Computed values

crystal; functional; remark; φBn [eV]; φBp [eV]
film of Zr5Si3 on Si (001), with Ge segregation; r2SCAN with HSE06 band edges; this method failed its lab check; 0.30; 0.82